First-principles data

formula; method; remark; metal–substrate distance [Å]
interface between Au(111) and TiO2(110) (rutile type); r2SCAN+rVV10; -; 2.24
interface between AgMg(110) and C(111) (diamond type); r2SCAN+rVV10; -; 2.51
interface between Sc(0001) and rock salt-structured KBr(110); r2SCAN+rVV10; -; 2.45
interface between Hf(0001) and zircon-structured YVO4(110); r2SCAN+rVV10; the interface didn't stay intact; 0.89
interface between Ba(110) and Ta-terminated TaN(10−12) (tungsten carbide type); r2SCAN+rVV10; -; 2.50
interface between W(110) and Hf-terminated orthorhombic perovskite-structured SrHfO3(010); r2SCAN+rVV10; -; 2.15
interface between Ru(0001) and wolframite-structured MgWO4(−111); r2SCAN+rVV10; -; 1.73
interface between Ta(110) and Mo-terminated rhombohedral MoB2-structured MoB2(0001); r2SCAN+rVV10; -; 2.35